* monoclinic Sn(TeO3)2 (P2_1, no. 4), wavelength: 1064: crystal optics for second-harmonic generation (r²SCAN's bands, shifted to HSE06's gap) SHG walk-off angle (best PM direction, 1064 nm fundamental) 4.3 deg, birefringence value (Δn) at λ = 1064 nm 0.141, shortest phase-matched second-harmonic wavelength 316 nm